Calculated properties

Compound  Symmetry  Case  Functional  Result
thorium tantalum oxide ThTa2O7  C2/m  hole-type charge carriers  r2SCAN + SOC  Seebeck coefficient at 600 K (doping 1e+18 per cm³) 714 μV/K; Seebeck coefficient at 600 K (doping 1e+19 per cm³) 516 μV/K; Seebeck coefficient at 600 K (doping 1e+20 per cm³) 318 μV/K; Seebeck coefficient at 600 K (doping 1e+21 per cm³) 128 μV/K
magnesium tantalum oxide Mg3Ta6O11  P-3m1  temperature: 300 K  r2SCAN  frequency below which heat is carried (50%) 56 cm-1; frequency below which heat is carried (90%) 120 cm-1